DFT results

FeSn in which copper replaces 3 of 12 iron atoms by r²SCAN → volume change on forming from the elements -5.53 %, heat of formation 0.0367 eV/atom, energy above competing phases 0.050 eV/atom
Au3In with Pt on 2 of 18 Au sites by r²SCAN → volume change on forming from the elements -7.25 %, heat of formation -0.168 eV/atom, energy above competing phases 0.032 eV/atom
Ni2In3 with Pb on 6 of 12 In sites by r²SCAN (remark: it fails the test of stability) → volume change on forming from the elements -7.14 %, heat of formation 0.0325 eV/atom, energy above competing phases 0.1660 eV/atom
AuSn in which Pd and Pb respectively replace 1 of 10 Au and 2 of 10 Sn atoms by r²SCAN → volume change on forming from the elements 1.51 %, heat of formation -0.211 eV/atom, energy above competing phases -0.0049 eV/atom